Formula, Space group, Case, Method, Remark, Result
Ni2AgAl3, P3m1, -, AM05, -, electronic density of states near the Fermi level (within about 0.2 eV) 0.437 states/eV per atom
Ti3Pt, Pm-3n, -, LDA, -, electronic density of states near the Fermi level (within about 0.2 eV) 1.192 states/eV per atom
Ca8Ga2Si (100), No. 12, 8.5-Å-thick slab, r2SCAN, -, electronic density of states near the Fermi level (within about 0.2 eV) 0.912 states/eV per atom
Mo4ZnGaC2, No. 187, -, optB88-vdW, -, electronic density of states near the Fermi level (within about 0.2 eV) 0.540 states/eV per atom
TaCu5, No. 189, -, WC, -, electronic density of states near the Fermi level (within about 0.2 eV) 0.431 states/eV per atom
Sc2FeAl4Ga2, No. 139, constrained to the Sc2FeAl4Si2 lattice, MS-PBEl, -, electronic density of states near the Fermi level (within about 0.2 eV) 0.492 states/eV per atom
PuIn2, No. 227, -, WC, "doubtful: the average over energy may be far from the value at the Fermi level itself, and can even change the other way", electronic density of states near the Fermi level (within about 0.2 eV) 2.423 states/eV per atom
MgRhNiIn, No. 216, -, rSCAN, -, electronic density of states near the Fermi level (within about 0.2 eV) 0.534 states/eV per atom; average band velocity magnitude at EF 4.612 10⁵ m/s
Zn2PdNi, No. 123, -, PBEsol, doubtful, electronic density of states near the Fermi level (within about 0.2 eV) 0.291 states/eV per atom; average band velocity magnitude at EF 7.005 10⁵ m/s
SrEuAg2Cu2Ge4, No. 21, -, HSE06, -, electronic density of states near the Fermi level (within about 0.2 eV) 0.279 states/eV per atom; degree of spin polarisation around EF 5.84 %; largest on-site spin moment 6.928 μB
NbWSe4, No. 8, constrained to the NbWTe4 lattice, r2SCAN, -, electronic density of states near the Fermi level (within about 0.2 eV) 0.474 states/eV per atom
Ag2Ni5, No. 139, -, r2SCAN, -, electronic density of states near the Fermi level (within about 0.2 eV) 0.994 states/eV per atom; degree of spin polarisation around EF -70.40 %; largest on-site spin moment 0.804 μB
Ta3MgN, No. 63, -, r2SCAN+SOC, -, electronic density of states near the Fermi level (within about 0.2 eV) 0.274 states/eV per atom
AuAgBi4, No. 123, -, vdW-DF-cx, -, electronic density of states near the Fermi level (within about 0.2 eV) 0.327 states/eV per atom
YScAu2Si2, No. 156, under an applied pressure of 8 GPa, LDA, -, electronic density of states near the Fermi level (within about 0.2 eV) 0.375 states/eV per atom
Be, No. 194, shear strain of +5.4% between the [0001] and [11-20] directions, PBEsol, -, electronic density of states near the Fermi level (within about 0.2 eV) 0.070 states/eV per atom; direction-averaged ωp 5.777 eV; orientation-averaged ρλ product 18.58 10⁻¹⁶ Ω m²; strain energy Es 12.35 meV atom⁻¹; stress in shear 9.206 GPa
Cu3Al, Pmmn, -, r2SCAN, -, electronic density of states near the Fermi level (within about 0.2 eV) 0.300 states/eV per atom
V2Co3Ni, No. 65, -, HSE06, -, electronic density of states near the Fermi level (within about 0.2 eV) 0.661 states/eV per atom
Ti5Sb3, -, "(101) thin film, ~7 Å thick, outermost Ti replaced by Nb", PBEsol, -, electronic density of states near the Fermi level (within about 0.2 eV) 0.961 states/eV per atom
La3AlC, Pm-3m, -, rev-vdW-DF2, -, electronic density of states near the Fermi level (within about 0.2 eV) 0.716 states/eV per atom
BaRuAs, P4/nmm, on the lattice of BaRuP, AM05, -, electronic density of states near the Fermi level (within about 0.2 eV) 0.763 states/eV per atom
Ba2Pd6AlSb, R-3m, -, vdW-DF3-opt2, -, electronic density of states near the Fermi level (within about 0.2 eV) 0.362 states/eV per atom
InGa2N2As, P3m1, +2.4% biaxial strain in the (10-10) plane, PBEsol, -, electronic density of states near the Fermi level (within about 0.2 eV) 0.112 states/eV per atom; strain energy Es 10.49 meV atom⁻¹; mean in-plane normal stress in the tension-positive convention 4.284 GPa
Ti5Ir, No. 65, -, r2SCAN, -, electronic density of states near the Fermi level (within about 0.2 eV) 1.469 states/eV per atom; energy difference ΔE with respect to the C2/m phase 12.73 meV atom⁻¹